Simulation summary

crystal  symmetry  theory  remark  result
Li2PdGa  F-43m, cubic  DFT (PBEsol)  -  wavenumber of the lowest-lying optical phonon at the Brillouin zone centre (negative if imaginary) 159.4 cm^-1; average linear CTE at 300 K 18.21 10⁻⁶/K; thermodynamic Grüneisen parameter γth at 300 K 1.556; Cp at 300 K 90.64 J/(mol K); S(298.15 K) 112.00 J/(mol K)
CaSnF6  R-3, rhombohedral  r2SCAN meta-GGA  -  isochoric molar heat capacity at 50 K 44.8 J/(mol K); isochoric molar heat capacity at 100 K 92.0 J/(mol K); isochoric molar heat capacity at 200 K 144.0 J/(mol K); isochoric molar heat capacity at 298 K 168.0 J/(mol K); isochoric molar heat capacity at 600 K 190.4 J/(mol K); isochoric molar heat capacity at 1000 K 196.0 J/(mol K)
NdAuGe  P63mc, hexagonal  r2SCAN meta-GGA  4f levels left out  energy above the convex hull 0.0 meV atom⁻¹; electronic density of states at the Fermi level N(EF) 0.26 per eV per atom; γ_band 1.86 mJ/(mol K²); mass per unit volume 10.08 g/cm3; energy of formation including the spin-orbit interaction -0.932 eV atom⁻¹
Y5RuAu4  P4/mmm, tetragonal  r2SCAN meta-GGA  -  energy above the convex hull 33 meV atom⁻¹; cohesive energy (E_coh) 4.87 eV atom⁻¹; electronic density of states at the Fermi level N(EF) 0.57 per eV per atom; γ_band 13.5 mJ/(mol K²); mass per unit volume 9.92 g/cm3; energy of formation including the spin-orbit interaction -0.832 eV atom⁻¹